[DFT (r2SCAN)] Sr3Sc2Ge3O12 (Ia-3d): absolute value of eQV_zz/h at the scandium nucleus = 13.0 MHz, highest-frequency Sc NQR line = 2.78 MHz, Vzz(Ge) = -3.57 ×10²¹ V/m², EFG asymmetry parameter η at the Ge site = 0.00, absolute value of eQV_zz/h at the germanium nucleus = 16.9 MHz, highest-frequency Ge NQR line = 2.82 MHz
[r2SCAN+rVV10] KInThBr₆ (P3̄1c, #163): absolute value of eQV_zz/h at the indium nucleus = 31.5 MHz, highest-frequency In NQR line = 5.25 MHz, Vzz(Th) = 5.72 ×10²¹ V/m², EFG asymmetry parameter η at the Th site = 0.00, absolute value of eQV_zz/h at the thorium nucleus = 430 MHz, highest-frequency Th NQR line = 129 MHz
[DFT (r2SCAN)] LaPtCuGe₂ (I4̄m2, #119): absolute value of eQV_zz/h at the copper nucleus = 1.21 MHz, highest-frequency Cu NQR line = 0.606 MHz, Vzz(Ge) = 6.82 ×10²¹ V/m², absolute value of eQV_zz/h at the germanium nucleus = 32.3 MHz, highest-frequency Ge NQR line = 5.38 MHz
[r2SCAN+rVV10] NpO₂Br₂ (I4/mmm, #139): absolute value of eQV_zz/h at the bromine nucleus = 143 MHz, highest-frequency Br NQR line = 71.5 MHz